First-principles data

With HSE06 hybrid DFT, we obtain for monoclinic RbAgFeCl₅ (rubidium silver iron chloride) in C2/c a computed bandgap of 1.88 eV. Calculations on NaLuO2 in I41/amd with GGA-PBEsol yield a volumetric mass density of 7.524 g/cc, a mean nearest-neighbour (NN) spacing of 2.235 Å, a length of lattice vector a of 4.517 Å, a c lattice constant of 9.950 Å and an average distance from the Lu site to its 6 nearest neighbors of 2.257 Å. With HSE06 hybrid DFT, we obtain for tetragonal niobium oxyphosphate a computed bandgap of 4.97 eV. Calculations on rhombohedral Bi₂MgFeO₆ (bismuth magnesium iron oxide) in R3 with r2SCAN+U yield a logarithmic volume derivative of the magnetic moment of 0.09 and a K of 112 GPa. With DFT-LDA, we obtain for a sheet of rhombohedral cadmium chloride (CdCl₂) in R3̄m (5 layers) an energy of cleavage of 0.22 J m⁻². Calculations on CH4N2Se in P21212 with TASK yield an average electron effective mass of 1.67 m₀. With HSE06 hybrid DFT, we obtain for trigonal BaNiZnBr₆ (barium nickel zinc bromide) in P312 a Hill shear modulus of 11.00 GPa, an isotropic Young's modulus in the Voigt–Reuss–Hill (VRH) scheme of 29.40 GPa, a C11 of 51.91 GPa, a C12 of 25.53 GPa, a C13 of 21.10 GPa and a C33 of 36.41 GPa. Calculations on tetragonal Ta₃Ga₂ intermetallic in P4/mbm with r2SCAN meta-GGA yield a Fermi-level DOS including spin-orbit effects of 0.31 per eV per atom. Calculations on melt-quenched amorphous As₂₆S₃₃Se₄₁ with r2SCAN with HSE06's shift (remark: a learned potential made the glass; this method failed a lab check: Tauc gap, between like materials) yield a computed Tauc bandgap E_g of 1.72 eV. Calculations on the (1-10) surface of Ag2CuPO4 in P1 (ending in Ag over O and, on the other side, ending in O over Cu) with r2SCAN meta-GGA yield an average surface formation energy of 0.49 J m⁻² and a half the trace of the mean surface stress tensor (tensile positive) of 0.5 N/m. Calculations on La3CuSnS7 in P63 with r2SCAN meta-GGA yield a u_rms,∥c(S, 298 K) of 0.105 Å and an rms displacement of S perpendicular to c at 298 K of 0.094 Å. With r2SCAN meta-GGA, we obtain for tetragonal yttrium thiophosphate (YPS₄) in I4₁/acd a vibrational Helmholtz energy A_vib at 50 K of 47 meV/atom, a vibrational Helmholtz energy A_vib at 100 K of 44 meV/atom, a vibrational Helmholtz energy A_vib at 200 K of 29 meV/atom, a vibrational Helmholtz energy A_vib at 298 K of 5 meV/atom, a vibrational Helmholtz energy A_vib at 600 K of -108 meV/atom and a vibrational Helmholtz energy A_vib at 1000 K of -315 meV/atom. With r2SCAN meta-GGA, we obtain for the alpha-strontium pyrophosphate (001) surface (SrO₂ termination above P) a surface formation energy of 1.00 J m⁻². Calculations on monoclinic Zr₃Te₄ (zirconium telluride) in C2/m with r2SCAN+rVV10 yield a ħω_p of 2.12 eV, a v_F,rms of 3.03 ×10⁵ m/s, a ρλ of 35.8 ×10⁻¹⁶ Ω m², a lowest Drude plasma frequency of 1.34 eV, a ħω_p (max) of 2.51 eV and a resistivity scaling figure of merit ρλ for the best axis of 25.9 ×10⁻¹⁶ Ω m². With r2SCAN+rVV10, we obtain for triclinic BiScS₂ (bismuth scandium sulfide) in P1 (at 300 K) a 100 × F_cubic/F_harmonic at classical thermal displacements of 20, a percent of heat-carrying phonon scattering due to four-phonon processes of 22 and a percentage of κ_lat carried by phonon coherences of 11. Calculations on tetragonal Mg₄AuZn intermetallic in I422 with r2SCAN meta-GGA yield a volume of 19.6 A^3/atom. With r2SCAN+U+rVV10, we obtain for monoclinic NaMn₅Cl₁₂ (sodium manganese chloride) in C2/m a heat of formation of -1.59 eV atom⁻¹. Calculations on trigonal indium vanadate (InVO₄) in P3₁21 with r2SCAN meta-GGA yield a volumetric mass density of 3.81 g/cc, an energy relative to competing phases of 143 meV/atom and a cohesive energy E_c of 5.19 eV atom⁻¹. When InVO4 (phase not stated) is measured, the density is 4.61 g/cm³ (crystalline phase). With r2SCAN+rVV10, we obtain for monoclinic Ba₂CdBr₆ (barium cadmium bromide) in P2₁/c a Ba RMS displacement per axis at 0 K of 0.045 Å, a Cd RMS displacement per axis at 0 K of 0.047 Å and a Br RMS displacement per axis at 0 K of 0.052 Å. Calculations on monoclinic Pb₂NbO₂(SeO₃)₂Br in P2₁ with r2SCAN meta-GGA yield an average Bader volume per Pb atom of 23.1 Å³, an average Bader volume per Nb atom of 9.4 Å³, an average Bader volume per Se atom of 15.1 Å³, an average Bader volume per Br atom of 34.4 Å³ and an average Bader volume per O atom of 14.8 Å³. Calculations on trigonal Cs₃AcV₂O₈ (cesium actinium vanadium oxide) in P3̄m1 with r2SCAN meta-GGA yield an electron effective mass in the ab plane of 1.3 m₀ and an electron effective mass along the c axis of 2.2 m₀. With r2SCAN+U+rVV10, we obtain for monoclinic CdFe₂I₈ (cadmium iron iodide) in C2/m a critical temperature for antiferromagnetic order of 54 K, a mean-field ordering temperature of 89 K, an asymptotic Curie temperature of -141 K and a bandwidth of spin-wave excitations of 11 meV. Calculations on tetragonal Ca₂MgGaN (calcium magnesium gallium nitride) in P4/mmm with r2SCAN meta-GGA yield a modulus of the magnesium nuclear quadrupole coupling e²Qq/h of 24.8 MHz, a max. NQR freq. (Mg) of 7.45 MHz, a zz component of the N electric-field-gradient tensor in its principal axis system of 2.50 ×10²¹ V/m², a N-site field-gradient asymmetry parameter of 0.00 and a modulus of the nitrogen nuclear quadrupole coupling e²Qq/h of 1.23 MHz. With r2SCAN meta-GGA, we obtain for tetragonal Pt₆InBi intermetallic in P4/mmm a nearest-neighbour Pt–In distance of 2.83 Å, a nearest-neighbour spacing d(Pt–Pt) of 2.83 Å and a nearest-neighbour Pt–Bi distance of 2.87 Å.